r2SCAN meta-GGA gives the (100) surface of gersdorffite (NiAsS) (P2<sub>1</sub>3) (top layer AsS, then 2 Ni) a S surface-atom displacement along the outward normal, referenced to the slab center of 0.00 Å and an As surface-atom displacement along the outward normal, referenced to the slab center of 0.04 Å.

r2SCAN meta-GGA gives In1 La2 Mg16 (R3m) an avg. Bader charge (La) of 1.14 e and an avg. Bader charge (In) of -2.25 e.